{"compound": "Ge2ON2", "space_group": "Imm2, no. 44", "method": "r2SCAN meta-GGA", "rms displacement along one axis at 0 K (Ge) [Å]": 0.034, "rms displacement along one axis at 0 K (O) [Å]": 0.058, "rms displacement along one axis at 0 K (N) [Å]": 0.052}